{"compound": "a-Al₀.₆Sc₀.₄O₁.₅ gate dielectric on GaN", "method": "r²SCAN", "remark": "a learned potential made the glass", "ρ (insulator) [g/cm³]": 3.15, "electronic dielectric constant of the gate insulator": 3.18}
{"compound": "Co₂NiAl₂", "space_group": "I4mm, #107", "method": "GGA-PBEsol", "compression modulus [GPa]": 190}
{"compound": "Na₂CrH₂F₈", "space_group": "C2/m, #12", "method": "r²SCAN+U", "hole eff. mass (10° from c) [m0]": 9.1, "hole effective mass along the b axis [m0]": 26, "m* of holes at 10° from the normal to (100) [m0]": 29}
{"compound": "C₁₆H₁₃NO₆W", "space_group": "P-1, #2", "method": "r²SCAN+rVV10", "C 2p electron count per atom (filled states)": 2.6, "barycentre of the filled part of the C 2p band referenced to the valence band edge E_v [eV]": -5.11, "O 2p electron count per atom (filled states)": 4.4, "barycentre of the filled part of the O 2p band referenced to the valence band edge E_v [eV]": -5.93}
{"compound": "VCrFe₁₄", "space_group": "Cmmm, #65", "method": "r²SCAN", "N_3d(E_F) of V in states/(eV·V atom)": 0.35, "N_3d(E_F) of Cr in states/(eV·Cr atom)": 0.53, "N_3d(E_F) of Fe in states/(eV·Fe atom)": 0.35}
{"compound": "Ca₃Pt₄Ga₄", "space_group": "I-43m, #217", "method": "r²SCAN", "bare intraband plasma frequency ħω_p [eV]": 2.77, "energy of the lowest-lying plasmon [eV]": 12.11, "negative of the ratio of the real to the imaginary part of the permittivity at 633 nm": 0.44, "solar energy absorption of an opaque layer [%]": 42, "daylight transmission at 10 nm thickness [%]": 42, "absorptive part ε_2 of the interband dielectric function averaged from 800 to 2500 nm": 43}
{"compound": "Sr₂Pd₃Al₄Ge", "space_group": "P-4m2, #115", "method": "r²SCAN", "imaginary part of the dielectric constant due to interband transitions at 3 eV": 6.1, "imaginary part of the dielectric constant due to interband transitions at 5 eV": 5.2}
{"compound": "P3221 SiO2(01-11) on Fm-3m GeTe(110)", "method": "r²SCAN+rVV10", "shortest interatomic distance across the interface [angstrom]": 1.85}
{"compound": "Li₂PaPt₂", "space_group": "R-3m, #166", "method": "r²SCAN", "bare intraband plasma frequency ħω_p [eV]": 4.09, "minimum Drude plasma frequency over polarization directions [eV]": 3.71, "energy of the lowest-lying plasmon [eV]": 10.98, "solar energy absorption of an opaque layer [%]": 44, "daylight transmission at 10 nm thickness [%]": 21, "width of the photon-energy range with hyperbolic dispersion [eV]": 0.00}
{"compound": "BiPtSe", "space_group": "P213", "method": "r²SCAN", "imaginary part of the dielectric constant due to interband transitions at 0.5 eV": 70, "imaginary part of the dielectric constant due to interband transitions at 0.75 eV": 35, "imaginary part of the dielectric constant due to interband transitions at 1 eV": 16, "imaginary part of the dielectric constant due to interband transitions at 1.25 eV": 17, "imaginary part of the dielectric constant due to interband transitions at 1.5 eV": 20, "imaginary part of the dielectric constant due to interband transitions at 2 eV": 19}
{"compound": "Mg₂Sn₃O₈", "space_group": "C2/m, #12", "method": "r²SCAN", "average on-site force constant of Mg [N/m]": 136, "average on-site force constant of Sn [N/m]": 452, "average on-site force constant of O [N/m]": 217}
{"compound": "Tl2ScInI6", "space_group": "R3", "method": "r²SCAN+rVV10", "atomic volume [Å³ per atom]": 42}
{"compound": "Ag₂SiAs₂", "space_group": "I-42d, #122", "method": "r²SCAN", "ΔE_f [eV/atom]": 0.0}
{"compound": "CoSb2O4", "space_group": "P42/m", "method": "r²SCAN+U", "size of the spin moment per cobalt atom with spin-orbit interaction included [Bohr magnetons]": 2.61}
{"compound": "Sr₃P₄", "space_group": "Fdd2, #43", "method": "r²SCAN and r²SCAN+rVV10", "ε_s": 14}
{"compound": "Bi₄Te₅Se", "space_group": "C2/m, #12", "method": "HSE", "computed direct band gap [eV]": 0.38, "computed E_gap with SO coupling [eV]": 0.00}
{"compound": "Ba₃CdTi₂O₈", "space_group": "P-3m1, #164", "method": "r²SCAN", "ab-plane hole mass [m0]": 4.5, "hole effective mass along c [m0]": 4.8}
{"compound": "Ta5Fe", "space_group": "P4/mmm", "method": "PBEsol+SOC", "net magnetic moment μ [Bohr magnetons per atom]": 0.1}
{"compound": "SrLa4Al4TiO15", "space_group": "Pmma", "method": "r²SCAN", "atomic volume [Å³ per atom]": 11}
{"compound": "BePtF6", "space_group": "R-3", "method": "HSE", "computed band-gap energy [eV]": 4.5}
{"compound": "Zr₄PdLi", "space_group": "P4/mmm, #123", "method": "GGA-PBEsol", "ΔE_f [eV/atom]": -0.2}
{"compound": "Fr2NaCeI6", "space_group": "Fm-3m", "method": "HSE", "computed direct band gap [eV]": 4.21}
{"compound": "YbRh", "space_group": "Pm-3m, #221", "method": "r²SCAN", "single-crystal elastic constant C11 [GPa]": 167, "single-crystal elastic constant C12 [GPa]": 79.6, "single-crystal elastic constant C44 [GPa]": 40.5}
{"compound": "Ni₂PdS₄", "space_group": "Fd-3m, #227", "method": "r²SCAN", "quadrupole asymmetry parameter for sulfur": 0.00, "absolute value of the nuclear quadrupole coupling constant of sulfur [MHz]": 2.72, "S NQR frequency ν_NQR (highest line) [MHz]": 1.36}
{"compound": "LaZnGa₂Al₄", "space_group": "P4/mmm, #123", "method": "r²SCAN", "ΔE_f [eV/atom]": -0.3}
{"compound": "NS₂", "space_group": "Im-3, #204", "method": "rVV10", "atomic volume [Å³ per atom]": 21}
{"compound": "Li2ZnGeF6", "space_group": "R3", "method": "HSE", "computed band-gap energy [eV]": 5.3}
{"compound": "NaAgCl₃", "space_group": "R-3c, #167", "method": "r²SCAN", "C_abs/V of a small sphere in water (400–700 nm) [μm²/μm³]": 21, "C_abs/V of a small sphere in water (700–1350 nm) [μm²/μm³]": 31}
{"compound": "C14 TiCr₂", "space_group": "P6₃/mmc, #194", "method": "r²SCAN", "single-crystal elastic constant C11 [GPa]": 333, "single-crystal elastic constant C12 [GPa]": 149, "single-crystal elastic constant C13 [GPa]": 158, "single-crystal elastic constant C33 [GPa]": 308, "single-crystal elastic constant C44 [GPa]": 58.1}
{"compound": "CaAg₈Zn₄", "space_group": "I4/mmm, #139", "method": "r²SCAN", "compression modulus [GPa]": 91}
{"compound": "film of Cu₃TaSe₄(110) on CdTe(110)", "method": "r²SCAN+rVV10", "shortest interatomic distance across the interface [angstrom]": 2.46}
{"compound": "Li₂Mn(CO₃)(SO₄)", "space_group": "P2₁/m, #11", "method": "HSE", "computed band-gap energy [eV]": 5.8}